Computed values

When the V_{Na} defect in Na2UF8 [I4/mmm] (growth conditions most conducive to defect formation) is calculated with r2SCAN with HSE06 band edges, the formation energy for EF in the middle of the band gap is 1.58 eV.